Calculated properties

Task: estimate the r2SCAN+U result for CoBaP2O7 (P-1).
Answer: phonon entropy Sph(50 K) 19 J/(mol K), phonon entropy Sph(100 K) 60 J/(mol K), phonon entropy Sph(200 K) 141 J/(mol K), phonon entropy Sph(298 K) 207 J/(mol K), phonon entropy Sph(600 K) 355 J/(mol K) and phonon entropy Sph(1000 K) 484 J/(mol K)

Task: estimate the r2SCAN result for matlockite-type lead fluorobromide (PbBrF).
Answer: phonon entropy Sph(50 K) 26.7 J/(mol K), phonon entropy Sph(100 K) 59.7 J/(mol K), phonon entropy Sph(200 K) 104.1 J/(mol K), phonon entropy Sph(298 K) 132.6 J/(mol K), phonon entropy Sph(600 K) 183.9 J/(mol K) and phonon entropy Sph(1000 K) 222.0 J/(mol K)

Task: estimate the r2SCAN+U result for Y2Co(SO4)2(TeO3)2 (P-1).
Answer: phonon entropy Sph(50 K) 34 J/(mol K), phonon entropy Sph(100 K) 118 J/(mol K), phonon entropy Sph(200 K) 279 J/(mol K), phonon entropy Sph(298 K) 414 J/(mol K), phonon entropy Sph(600 K) 708 J/(mol K) and phonon entropy Sph(1000 K) 956 J/(mol K)

Q: What does r2SCAN+U give for iron(III) niobate (FeNbO4) (C2/m)?
A: The phonon entropy Sph(50 K) is 4.8 J/(mol K), the phonon entropy Sph(100 K) is 22.8 J/(mol K), the phonon entropy Sph(200 K) is 69.0 J/(mol K), the phonon entropy Sph(298 K) is 109.2 J/(mol K), the phonon entropy Sph(600 K) is 198.0 J/(mol K) and the phonon entropy Sph(1000 K) is 270.6 J/(mol K).